DFT results

| formula | space group | theory | magnetic moment [μB/atom] |
|---|---|---|---|
| Ni₅B₂ | Cmmm | DFT (PBEsol) | 0.13 |